{"formula": "rhombohedral CaCoSc2SbI4", "sg": "R3m, no. 160", "xc": "r²SCAN+rVV10", "net magnetic moment μ [μB/atom]": 0.00}
{"formula": "orthorhombic Cr(Se2O5)(HSeO3)", "sg": "Pnma, no. 62", "xc": "r²SCAN+U", "net magnetic moment μ [μB/atom]": 0.00}
{"formula": "Ti2TaAlIr4Co8", "sg": "Fmm2", "xc": "r²SCAN", "net magnetic moment μ [μB/atom]": 0.61}
{"formula": "triclinic KCa2Si3O8(OH)", "sg": "P-1, no. 2", "xc": "r²SCAN", "net magnetic moment μ [μB/atom]": 0.00}